At the GGA-PBEsol level, Co<sub>4</sub>Cu<sub>2</sub>NiRu (P2/m) (remark: another spin order may be lower) shows a net magnetic moment of 7.31 μB/formula unit.
At the r²SCAN level, Co<sub>7</sub>W (P-6m2) shows a total spin moment of 8.78 μB/formula unit.
According to HSE, K<sub>4</sub>MgSb<sub>2</sub> (R-3m) has a net moment of 0.00 μB/formula unit.
At the GGA-PBEsol level, AlFe<sub>3</sub> (Fm-3m) shows a total magnetic moment per formula unit of 5.95 μB.
According to r2SCAN+U, LaFeGe2O7 (P21/c) has a magnetic moment per formula unit of 0.00 μB.
At the r2SCAN+U level, α-Ga<sub>2</sub>O<sub>3</sub> shows a total spin moment of 0.00 μB/formula unit.
According to GGA-PBE, CaGeHRh (P4/nmm) has a total magnetic moment of 0.00 μB per formula unit.
According to PBE0, Ba<sub>2</sub>Hf<sub>2</sub>O<sub>7</sub>Sr (I4/mmm) has a magnetic moment per formula unit of 0.00 μB.